Calculated properties

[DFT-r2SCAN] MgRhIrGa (space group F-43m): density of states at the Fermi level = 0.25 per eV per atom
[DFT-r2SCAN] Cs5Ac2F12 (space group C2/m): density of states at the Fermi level = 0.64 per eV per atom
[DFT-r2SCAN] Sc2Pd6B (space group R-3m): density of states at the Fermi level = 0.35 per eV per atom
[DFT-r2SCAN] Sc5RuIn4 (space group P4/mmm): density of states at the Fermi level = 0.53 per eV per atom
[DFT-r2SCAN] SrCuIn5 (space group P4/mmm): density of states at the Fermi level = 0.46 per eV per atom
[DFT-r2SCAN] ScRuIrGa (space group Pmmm): density of states at the Fermi level = 0.38 per eV per atom
[DFT-r2SCAN] MgZr2Zn6 (space group P6/mmm): density of states at the Fermi level = 0.35 per eV per atom
[DFT-r2SCAN] Ni3Pt7 (space group P-1): density of states at the Fermi level = 0.97 per eV per atom
[DFT-r2SCAN] La6Ga2Ge (space group Immm): density of states at the Fermi level = 0.87 per eV per atom
[DFT-r2SCAN] La2HfPt4Si3 (space group P-4m2): density of states at the Fermi level = 0.55 per eV per atom
[DFT-r2SCAN] ordered Sr0.5Ca0.5Cu5 (space group Pmmm): density of states at the Fermi level = 0.39 per eV per atom
[r2SCAN+rVV10] CaC12 (space group P6/mmm): density of states at the Fermi level = 0.19 per eV per atom